r2SCAN meta-GGA gives tetragonal Heusler FeRh₂Sn a bulk modulus of 200 GPa.
r²SCAN+rVV10 predicts that C₄H₁₂Cl₂FeO₄ (P2₁/c, No. 14) has a bulk modulus of 18 GPa.
r2SCAN meta-GGA gives Y2Pt4GaAl3 (P-4m2) a bulk modulus of 142 GPa.
MACE-MPA-0 (machine-learned potential) gives O₆OsRuSr (P312, No. 149) a bulk modulus of 78 GPa.
DFT (PBEsol) predicts that In₃ScTi₃ (P6₃/m, No. 176) has a bulk modulus of 93 GPa.
r2SCAN meta-GGA predicts that cubic Laves phase Be₂Ti has a bulk modulus of 128 GPa.
r2SCAN meta-GGA gives IrP₃Si₃ (P2₁, No. 4) a bulk modulus of 144 GPa.
r2SCAN meta-GGA gives Mg2Pt9Ru (P4/mmm) a bulk modulus of 229 GPa.
optB86b-vdW gives hcp Y (P6₃/mmc, No. 194) a bulk modulus of 43 GPa. In experiments on it, the bulk modulus is 41.2 GPa (hexagonal).
r2SCAN meta-GGA gives FeBe3 (I4/mmm) (no spin) a bulk modulus of 175 GPa.
DFT (PBEsol) predicts that AsBiCaMgSr (Cmc2₁, No. 36) has a bulk modulus of 38 GPa.
DFT (PBEsol) gives Mo₂Nb₂Si₁₀Ta (Fmmm, No. 69) a bulk modulus of 198 GPa.
r2SCAN meta-GGA predicts that CCa₂ (P4/mmm, No. 123) has a bulk modulus of 29 GPa.
r2SCAN meta-GGA predicts that Cu₂GaO₇Sr₂Tb (Ima2, No. 46) has a bulk modulus of 127 GPa.
r2SCAN meta-GGA predicts that MgZrIrCu (F-43m) has a bulk modulus of 146 GPa.
r2SCAN meta-GGA predicts that LaFe5 (P6/mmm) has a bulk modulus of 102 GPa.
r2SCAN meta-GGA predicts that NiPr (Cmcm, No. 63) has a bulk modulus of 62 GPa.
r2SCAN meta-GGA predicts that Ga₂S₅Sn₂ (Pna2₁, No. 33) has a bulk modulus of 27 GPa.
r2SCAN meta-GGA gives HfTi2SnC (P4/mmm) a bulk modulus of 151 GPa.
r2SCAN meta-GGA gives Ti3Pd5 (P4/mmm) a bulk modulus of 177 GPa.
r²SCAN+U predicts that ScWO5 (C2/c) has a bulk modulus of 29 GPa.
r2SCAN meta-GGA predicts that AgBiS2 (C2/c) has a bulk modulus of 42 GPa.
r2SCAN meta-GGA gives CaLa₂O₄ (Fd3̄m, No. 227) a bulk modulus of 96 GPa.
MACE-MPA-0 (machine-learned potential) predicts that FeLuO₆Sr₂ (Fm3̄m, No. 225) (remark: not the ground state) has a bulk modulus of 121 GPa.